Computed values

Calculations on Cu3SnS4 (P-43m) with r2SCAN yield an unscreened plasma frequency of 2.98 eV, a Fermi-surface rms average of vF of 3.69 ×10⁵ m/s and a ρ0 × λ of 21.6 ×10⁻¹⁶ Ω m². Calculations on tetragonal Ir5BeGa4 (P4/mmm, No. 123) with r2SCAN yield an unscreened plasma frequency of 4.99 eV, a Fermi-surface rms average of vF of 9.74 ×10⁵ m/s, a ρ0 × λ of 20.4 ×10⁻¹⁶ Ω m², an ωp,min of 4.46 eV, an ωp,max of 5.24 eV and a resistivity × MFP along the best axis of 18.2 ×10⁻¹⁶ Ω m². Calculations on tetragonal Y5SbTe4 (I4/mmm, No. 139) with r2SCAN+rVV10 yield an unscreened plasma frequency of 3.69 eV, a Fermi-surface rms average of vF of 5.84 ×10⁵ m/s, a ρ0 × λ of 21.9 ×10⁻¹⁶ Ω m², an ωp,min of 1.92 eV, an ωp,max of 4.31 eV and a resistivity × MFP along the best axis of 16.4 ×10⁻¹⁶ Ω m². With r2SCAN, we obtain for La2Ir3AuSi4 (P-4m2) an unscreened plasma frequency of 4.16 eV, a Fermi-surface rms average of vF of 5.00 ×10⁵ m/s, a ρ0 × λ of 14.8 ×10⁻¹⁶ Ω m², an ωp,min of 2.00 eV, an ωp,max of 4.89 eV and a resistivity × MFP along the best axis of 10.7 ×10⁻¹⁶ Ω m². Calculations on rhombohedral La2Ni15Al2 (R-3m, No. 166) with r2SCAN yield an unscreened plasma frequency of 2.63 eV, a Fermi-surface rms average of vF of 1.99 ×10⁵ m/s, a ρ0 × λ of 17.0 ×10⁻¹⁶ Ω m², an ωp,min of 2.51 eV, an ωp,max of 2.86 eV and a resistivity × MFP along the best axis of 13.6 ×10⁻¹⁶ Ω m². With r2SCAN, we obtain for Hf4Zr3Ti (Pmm2) an unscreened plasma frequency of 2.85 eV, a Fermi-surface rms average of vF of 2.60 ×10⁵ m/s, a ρ0 × λ of 17.4 ×10⁻¹⁶ Ω m², an ωp,min of 2.70 eV, an ωp,max of 3.05 eV and a resistivity × MFP along the best axis of 16.3 ×10⁻¹⁶ Ω m². Calculations on orthorhombic SrScNi10 (Pmmm, No. 47) with r2SCAN yield an unscreened plasma frequency of 3.81 eV, a Fermi-surface rms average of vF of 3.08 ×10⁵ m/s, a ρ0 × λ of 12.5 ×10⁻¹⁶ Ω m², an ωp,min of 3.41 eV, an ωp,max of 4.26 eV and a resistivity × MFP along the best axis of 9.73 ×10⁻¹⁶ Ω m². With r2SCAN, we obtain for orthorhombic LaAu2Al4 (Pnma, No. 62) an unscreened plasma frequency of 3.24 eV, a Fermi-surface rms average of vF of 5.49 ×10⁵ m/s, a ρ0 × λ of 26.9 ×10⁻¹⁶ Ω m², an ωp,min of 1.99 eV, an ωp,max of 4.44 eV and a resistivity × MFP along the best axis of 14.7 ×10⁻¹⁶ Ω m². Calculations on HfTi4Ru (C2/m) with r2SCAN yield an unscreened plasma frequency of 2.72 eV, a Fermi-surface rms average of vF of 2.47 ×10⁵ m/s, a ρ0 × λ of 18.7 ×10⁻¹⁶ Ω m², an ωp,min of 2.43 eV, an ωp,max of 3.00 eV and a resistivity × MFP along the best axis of 15.2 ×10⁻¹⁶ Ω m². Calculations on rhombohedral Y4PtZn2Al (R-3m, No. 166) with r2SCAN yield an unscreened plasma frequency of 3.55 eV, a Fermi-surface rms average of vF of 4.89 ×10⁵ m/s, a ρ0 × λ of 20.1 ×10⁻¹⁶ Ω m², an ωp,min of 3.49 eV, an ωp,max of 3.57 eV and a resistivity × MFP along the best axis of 19.5 ×10⁻¹⁶ Ω m². Calculations on orthorhombic La2Mg4RhCu (Amm2, No. 38) with r2SCAN yield an unscreened plasma frequency of 3.00 eV, a Fermi-surface rms average of vF of 3.99 ×10⁵ m/s, a ρ0 × λ of 23.3 ×10⁻¹⁶ Ω m², an ωp,min of 2.08 eV, an ωp,max of 3.93 eV and a resistivity × MFP along the best axis of 14.3 ×10⁻¹⁶ Ω m². Calculations on orthorhombic YMg4Zn2 (Cmmm, No. 65) with r2SCAN yield an unscreened plasma frequency of 5.29 eV, a Fermi-surface rms average of vF of 7.39 ×10⁵ m/s, a ρ0 × λ of 14.0 ×10⁻¹⁶ Ω m², an ωp,min of 4.68 eV, an ωp,max of 5.97 eV and a resistivity × MFP along the best axis of 11.8 ×10⁻¹⁶ Ω m². Calculations on tetragonal LaY3Pd12 (P4/mmm, No. 123) with r2SCAN yield an unscreened plasma frequency of 4.23 eV, a Fermi-surface rms average of vF of 6.79 ×10⁵ m/s, a ρ0 × λ of 19.2 ×10⁻¹⁶ Ω m², an ωp,min of 4.17 eV, an ωp,max of 4.26 eV and a resistivity × MFP along the best axis of 18.1 ×10⁻¹⁶ Ω m². With r2SCAN, we obtain for tetragonal LaIrPtSn2 (P4/nmm, No. 129) an unscreened plasma frequency of 4.36 eV, a Fermi-surface rms average of vF of 5.52 ×10⁵ m/s, a ρ0 × λ of 14.7 ×10⁻¹⁶ Ω m², an ωp,min of 2.58 eV, an ωp,max of 5.02 eV and a resistivity × MFP along the best axis of 11.2 ×10⁻¹⁶ Ω m². Calculations on Hf2NiP (P21/m) with r2SCAN yield an unscreened plasma frequency of 3.15 eV, a Fermi-surface rms average of vF of 3.49 ×10⁵ m/s, a ρ0 × λ of 19.3 ×10⁻¹⁶ Ω m², an ωp,min of 1.95 eV, an ωp,max of 4.53 eV and a resistivity × MFP along the best axis of 10.4 ×10⁻¹⁶ Ω m². Calculations on cubic AgIn2S4 (Fd-3m, No. 227) with r2SCAN yield an unscreened plasma frequency of 2.00 eV, a Fermi-surface rms average of vF of 1.89 ×10⁵ m/s and a ρ0 × λ of 25.4 ×10⁻¹⁶ Ω m². With r2SCAN, we obtain for orthorhombic HfVCr (Imma, No. 74) an unscreened plasma frequency of 3.02 eV, a Fermi-surface rms average of vF of 1.94 ×10⁵ m/s, a ρ0 × λ of 11.5 ×10⁻¹⁶ Ω m², an ωp,min of 2.96 eV, an ωp,max of 3.07 eV and a resistivity × MFP along the best axis of 11.4 ×10⁻¹⁶ Ω m². With r2SCAN, we obtain for tetragonal BaAu6Sb2 (P4/mmm, No. 123) an unscreened plasma frequency of 4.56 eV, a Fermi-surface rms average of vF of 8.52 ×10⁵ m/s, a ρ0 × λ of 21.2 ×10⁻¹⁶ Ω m², an ωp,min of 4.11 eV, an ωp,max of 4.77 eV and a resistivity × MFP along the best axis of 19.8 ×10⁻¹⁶ Ω m². Calculations on monoclinic Mg2Au4Zn (C2/m, No. 12) with r2SCAN yield an unscreened plasma frequency of 6.89 eV, a Fermi-surface rms average of vF of 10.1 ×10⁵ m/s, a ρ0 × λ of 11.4 ×10⁻¹⁶ Ω m², an ωp,min of 6.03 eV, an ωp,max of 7.56 eV and a resistivity × MFP along the best axis of 9.50 ×10⁻¹⁶ Ω m². With r2SCAN, we obtain for CaCoGa2 (Cmcm) an unscreened plasma frequency of 3.59 eV, a Fermi-surface rms average of vF of 3.57 ×10⁵ m/s, a ρ0 × λ of 15.2 ×10⁻¹⁶ Ω m², an ωp,min of 1.98 eV, an ωp,max of 4.50 eV and a resistivity × MFP along the best axis of 9.99 ×10⁻¹⁶ Ω m². Calculations on tetragonal Pd5Pt4In4 (I4/m, No. 87) with r2SCAN yield an unscreened plasma frequency of 4.69 eV, a Fermi-surface rms average of vF of 5.87 ×10⁵ m/s, a ρ0 × λ of 14.8 ×10⁻¹⁶ Ω m², an ωp,min of 4.13 eV, an ωp,max of 4.95 eV and a resistivity × MFP along the best axis of 14.3 ×10⁻¹⁶ Ω m². Calculations on hexagonal Y4GaN3 (P6_3/mmc, No. 194) with r2SCAN yield an unscreened plasma frequency of 3.47 eV, a Fermi-surface rms average of vF of 5.92 ×10⁵ m/s, a ρ0 × λ of 24.5 ×10⁻¹⁶ Ω m², an ωp,min of 0.97 eV, an ωp,max of 4.20 eV and a resistivity × MFP along the best axis of 16.8 ×10⁻¹⁶ Ω m². With r2SCAN, we obtain for cubic ordered YSe0.75S0.25 (Pm-3m, No. 221) an unscreened plasma frequency of 6.31 eV, a Fermi-surface rms average of vF of 8.54 ×10⁵ m/s and a ρ0 × λ of 11.1 ×10⁻¹⁶ Ω m². Calculations on monoclinic Ni5Rh4Ir (C2/m, No. 12) with r2SCAN yield an unscreened plasma frequency of 4.66 eV, a Fermi-surface rms average of vF of 3.21 ×10⁵ m/s, a ρ0 × λ of 8.15 ×10⁻¹⁶ Ω m², an ωp,min of 4.01 eV, an ωp,max of 5.25 eV and a resistivity × MFP along the best axis of 6.84 ×10⁻¹⁶ Ω m². With r2SCAN, we obtain for orthorhombic Ca2Zn2Sn (Cmmm, No. 65) an unscreened plasma frequency of 4.95 eV, a Fermi-surface rms average of vF of 7.75 ×10⁵ m/s, a ρ0 × λ of 17.0 ×10⁻¹⁶ Ω m², an ωp,min of 3.06 eV, an ωp,max of 6.97 eV and a resistivity × MFP along the best axis of 9.53 ×10⁻¹⁶ Ω m². Calculations on monoclinic La4PtPSe2 (P2/m, No. 10) with r2SCAN+rVV10 yield an unscreened plasma frequency of 2.33 eV, a Fermi-surface rms average of vF of 2.87 ×10⁵ m/s, a ρ0 × λ of 27.4 ×10⁻¹⁶ Ω m², an ωp,min of 1.80 eV, an ωp,max of 2.85 eV and a resistivity × MFP along the best axis of 18.8 ×10⁻¹⁶ Ω m². Calculations on orthorhombic Hf6RuRh5 (Cmmm, No. 65) with r2SCAN yield an unscreened plasma frequency of 5.41 eV, a Fermi-surface rms average of vF of 4.83 ×10⁵ m/s, a ρ0 × λ of 8.61 ×10⁻¹⁶ Ω m², an ωp,min of 4.82 eV, an ωp,max of 5.68 eV and a resistivity × MFP along the best axis of 8.00 ×10⁻¹⁶ Ω m². With r2SCAN, we obtain for tetragonal ordered ScTiSb0.5As0.5 (I4mm, No. 107) an unscreened plasma frequency of 1.84 eV, a Fermi-surface rms average of vF of 2.21 ×10⁵ m/s, a ρ0 × λ of 34.8 ×10⁻¹⁶ Ω m², an ωp,min of 1.60 eV, an ωp,max of 1.95 eV and a resistivity × MFP along the best axis of 31.3 ×10⁻¹⁶ Ω m². Calculations on γ-CuBe with r2SCAN yield an unscreened plasma frequency of 9.73 eV, a Fermi-surface rms average of vF of 12.2 ×10⁵ m/s and a ρ0 × λ of 6.34 ×10⁻¹⁶ Ω m². Calculations on TaV5S2 (Immm) with r2SCAN yield an unscreened plasma frequency of 3.04 eV, a Fermi-surface rms average of vF of 2.58 ×10⁵ m/s, a ρ0 × λ of 15.4 ×10⁻¹⁶ Ω m², an ωp,min of 1.68 eV, an ωp,max of 4.05 eV and a resistivity × MFP along the best axis of 8.98 ×10⁻¹⁶ Ω m². With r2SCAN, we obtain for orthorhombic Ca3Ir2Ge2 (Pbcm, No. 57) an unscreened plasma frequency of 1.94 eV, a Fermi-surface rms average of vF of 3.07 ×10⁵ m/s, a ρ0 × λ of 43.5 ×10⁻¹⁶ Ω m², an ωp,min of 1.16 eV, an ωp,max of 2.40 eV and a resistivity × MFP along the best axis of 31.4 ×10⁻¹⁶ Ω m². Calculations on orthorhombic Am2PN4 (Pnma, No. 62) with r2SCAN yield an unscreened plasma frequency of 1.13 eV, a Fermi-surface rms average of vF of 1.07 ×10⁵ m/s, a ρ0 × λ of 44.6 ×10⁻¹⁶ Ω m², an ωp,min of 0.85 eV, an ωp,max of 1.46 eV and a resistivity × MFP along the best axis of 27.9 ×10⁻¹⁶ Ω m².